DFT results

Task: estimate the r2SCAN result for Pt6Cr2B (Fm-3m).
Answer: intraband plasma frequency 4.03 eV, Fermi-surface rms average of vF 3.28 ×10⁵ m/s, electrical resistivity times electron MFP 11.7 ×10⁻¹⁶ Ω m² and spin polarisation of the current 51 %

Task: estimate the r2SCAN result for Sr4PtAg (C2/c).
Answer: intraband plasma frequency 2.45 eV, Fermi-surface rms average of vF 3.84 ×10⁵ m/s, electrical resistivity times electron MFP 33.7 ×10⁻¹⁶ Ω m², plasma frequency along the direction where it is lowest 1.94 eV, largest intraband plasma frequency 2.75 eV and resistivity–mean free path product along the best axis 27.2 ×10⁻¹⁶ Ω m²